Computed values

formula, symmetry, method, result
Au3Bi4La3, I-43d, PBEsol, volume of the unit cell (Z = 4) 1080 Å³; volume per atom 27.00 Å³
RhCu2Al4, Cmmm, LDA, volume of the unit cell 194.0 Å³; number of formula units Z 2; volume per atom 13.86 Å³